## ordered Sb₂S₀.₅SeTe₁.₅, nanosheet
SCAN results
remark: doubtful
EA: 4.1 eV